Within r2SCAN+rVV10, BaLu2Se4 in Pnma is found to have an electrons per atom (filled shells, Ba 5p) of 6.0, a band centre from the valence band top (filled shells, Ba 5p) of -12.54 eV, an electrons per atom (filled shells, Lu 5d) of 1.8, an electrons per atom (filled shells, Lu 4f) of 14, a band centre from the valence band top (filled shells, Lu 4f) of -4.37 eV and an electrons per atom (filled shells, Se 4p) of 4.9.
GaCuRhHf in F-43m, no. 216 was studied in r2SCAN meta-GGA, where its mean Bader charge (Hf) equals 1.65 e, its mean Bader charge (Rh) equals -1.35 e, its mean Bader charge (Cu) equals -0.39 e and its mean Bader charge (Ga) equals 0.08 e.
InSr₂LiBr₆ in R3, no. 146 was studied in r2SCAN+rVV10, where its energy of formation equals -1.87 eV per atom.
Ta₂CSb in P6₃/mmc, no. 194 was studied in SevenNet-0 (machine-learned potential), where its lowest optical phonon at the zone centre (negative if imaginary) equals 29.79 cm⁻¹.
AgCoBa₂N in P4/mmm, no. 123 was studied in DFT-LDA, where its calculated band gap equals 0.00 eV.
CdLaPS in R-3m, no. 166 was studied in r2SCAN meta-GGA, where its hole mass (harmonic mean over directions) equals 1.698 m_e.
Na₃VSi₄O₁₁·H₂O in P-1, no. 2 was studied in HSE06 hybrid DFT, where its calculated least direct gap equals 3.40 eV.
Within r2SCAN+rVV10, TaAs₂(20-1)/Ba₂ZrS₄(001) (remark: this method failed a lab check: work of separation) is found to have a work of separation of 0.698 J/m².
MoRh₂O₆ in P4₂/mnm, no. 136 was studied in HSE06 with spin–orbit coupling, where its undoped conductivity over relaxation time (a, 600 K) equals 0.024 ×10¹⁸ per Ω m s, its undoped conductivity over relaxation time (a, 900 K) equals 0.31 ×10¹⁸ per Ω m s, its undoped conductivity over relaxation time (c, 600 K) equals 0.025 ×10¹⁸ per Ω m s and its undoped conductivity over relaxation time (c, 900 K) equals 0.31 ×10¹⁸ per Ω m s.
Free carriers (electrons) in ZrBiAgS₄ in Imma, no. 74 was studied in HSE06 with spin–orbit coupling, where its Seebeck coefficient at 600 K (doping 1e+18 per cm³) equals -556 μV/K, its Seebeck coefficient at 600 K (doping 1e+19 per cm³) equals -361 μV/K, its Seebeck coefficient at 600 K (doping 1e+20 per cm³) equals -185 μV/K and its Seebeck coefficient at 600 K (doping 1e+21 per cm³) equals -48 μV/K.
MoTaMgO₆ in P4₂nm, no. 102 was studied in r2SCAN+U, where its calculated band gap equals 1.50 eV.
Within HSE06 hybrid DFT, the (111) surface of ZnIr2S4 in Fd-3m (ending in half a plane of Ir over Zn, from the bulk band edges) is found to have a surface ionization energy of 5.18 eV.